Simulation summary

Q: What does r²SCAN give for MnAu3Ga in Cmcm?
A: The distance between the nearest gold and gallium atoms is 2.74 angstrom, the distance between the nearest manganese and gold atoms is 2.76 angstrom and the shortest Au–Au distance is 2.79 angstrom.

Task: estimate the r²SCAN result for tetragonal LaNiRhGa₂ in P4/nmm, #129.
Answer: distance between the nearest nickel and gallium atoms 2.41 angstrom, distance between the nearest rhodium and gallium atoms 2.49 angstrom and distance between the nearest lanthanum and rhodium atoms 3.21 angstrom

Task: estimate the r²SCAN result for tetragonal Mn₃Co₄Ga in I4/mmm, #139.
Answer: distance between the nearest manganese and cobalt atoms 2.43 angstrom and distance between the nearest cobalt and gallium atoms 2.48 angstrom

Q: What does r²SCAN give for tetragonal Ba₂ZnIn₃Ga₄ in P-4m2, #115?
A: The distance between the nearest indium and gallium atoms is 2.74 angstrom, the distance between the nearest zinc and gallium atoms is 2.76 angstrom and the distance between the nearest barium and indium atoms is 3.60 angstrom.

Task: estimate the r2SCAN+rVV10 result for rhombohedral Rb₂TmInI₆ in R-3, #148.
Answer: distance between the nearest thulium and iodine atoms 2.98 angstrom, distance between the nearest indium and iodine atoms 3.37 angstrom and distance between the nearest rubidium and iodine atoms 3.64 angstrom

Q: What does r²SCAN give for orthorhombic La₃Pd₂Zn₉ in Immm, #71?
A: The shortest Zn–Zn distance is 2.58 angstrom, the distance between the nearest palladium and zinc atoms is 2.60 angstrom and the distance between the nearest lanthanum and zinc atoms is 3.08 angstrom.

Q: What does r²SCAN give for rhombohedral Ba₆PdPtAu₂ in R3, #146?
A: The distance between the nearest barium and platinum atoms is 3.16 angstrom, the distance between the nearest barium and palladium atoms is 3.22 angstrom and the distance between the nearest barium and gold atoms is 3.29 angstrom.

Task: estimate the r²SCAN result for hexagonal YPdBi in P6₃mc, #186.
Answer: distance between the nearest palladium and bismuth atoms 2.84 angstrom and distance between the nearest yttrium and palladium atoms 2.93 angstrom

Q: What does r²SCAN give for monoclinic Cs₂Nb₃O₅F₇ in C2/c, #15?
A: The distance between the nearest niobium and oxygen atoms is 1.79 angstrom, the distance between the nearest niobium and fluorine atoms is 1.93 angstrom and the distance between the nearest cesium and fluorine atoms is 2.97 angstrom.

Q: What does r²SCAN give for tetragonal CoPd₂Pt in P4/mmm, #123?
A: The distance between the nearest cobalt and palladium atoms is 2.61 angstrom and the shortest Pt–Pt distance is 2.71 angstrom.

Q: What does r2SCAN+rVV10 give for monoclinic RbKGeSeS₂ in C2/m, #12?
A: The distance between the nearest germanium and sulfur atoms is 2.16 angstrom, the distance between the nearest germanium and selenium atoms is 2.29 angstrom, the distance between the nearest potassium and sulfur atoms is 3.12 angstrom and the distance between the nearest rubidium and sulfur atoms is 3.34 angstrom.

Task: estimate the r2SCAN+U result for HfTaMoO6 in P-31c.
Answer: distance between the nearest tantalum and oxygen atoms 1.99 angstrom, distance between the nearest hafnium and oxygen atoms 2.08 angstrom and distance between the nearest molybdenum and oxygen atoms 2.17 angstrom